With rev-vdW-DF2, we obtain for PdCrTe4 in P2/m a unit cell volume of 151.7 Å³ and a number of atoms in the cell of 6.
With DFT-PBEsol, we obtain for SiGe in P63/mmc a unit cell volume of 70.94 Å³ and a number of formula units Z of 2.
Calculations on LaCuAl11 in C2/m with DFT-r2SCAN yield a unit cell volume (26 atoms) of 448.0 Å³.
Calculations on Sc3SeO2 in Immm with HISS+SOC yield a unit cell volume of 168.5 Å³, a number of atoms in the cell of 12 and a volume per atom of 14.04 Å³.